CoPt2Ni9 in P4/mmm by PET-OMat-S (machine-learned potential) => volume of the unit cell 140.2 Å³, number of formula units Z 1
HfZr3O8 in P-43m by r2SCAN => cell volume 133.4 Å³, number of formula units Z 1
RhPt2Pd8 in C2/m by PET-MAD-S 1.6 (machine-learned potential) => conventional cell volume (Z = 2) 326.2 Å³, volume per atom 14.83 Å³
K3Zn2FeF9 in C2/m by r2SCAN+U => conventional cell volume 405.0 Å³, number of atoms in the cell 30, volume per atom 13.50 Å³
Li2AcBSe3S in Cm by SCAN0 => unit cell volume 332.4 Å³, number of atoms in the cell 16
Mg2HgZn3O6 in P3m1 by PBEsol+D3(BJ) => unit-cell volume 148.8 Å³, number of formula units Z 1, volume per atom 12.40 Å³
TbVO4 (terbium orthovanadate) in I41/amd by r2SCAN => cell volume (24 atoms) 322.3 Å³, volume per atom 13.43 Å³
TiSe5 in Cmcm by r2SCAN+rVV10 => unit cell volume 584.4 Å³, number of atoms in the cell 24
PbHg2ZnTe4 in R3m by PET-OMAD-S (machine-learned potential) => unit cell volume (hexagonal axes, Z = 3) 845.6 Å³, volume per atom 35.23 Å³
ordered Sn1.5Ge1.5As4 in R3 by PBE => unit cell volume (hexagonal axes, 42 atoms) 1096 Å³
zincblende zinc monosulfide by r2SCAN => volume of the conventional unit cell 156.5 Å³, number of formula units Z 4
MgCdZn3Se5 in R3m by PET-OMat-S+D3(BJ) (machine-learned potential) => unit cell volume (hexagonal axes, 30 atoms) 732.9 Å³
KRuSn2O6 in P4/mmm by CHGNet 0.3.0 (machine-learned potential) => volume of the conventional unit cell 132.9 Å³, number of formula units Z 1
YMo5 in P4/mmm by PBEsol => unit cell volume (Z = 1) 101.6 Å³, volume per atom 16.94 Å³
NbW in Cmmm by r2SCAN => unit cell volume 67.05 Å³, number of atoms in the cell 4
moganite (silicon(IV) oxide) by BKS (force field) (remark: doubtful) => unit cell volume 436.2 Å³, number of atoms in the cell 36